## Mg8Pt4B (Fd-3m, no. 227)
r²SCAN results
net moment: 0.00 μB/formula unit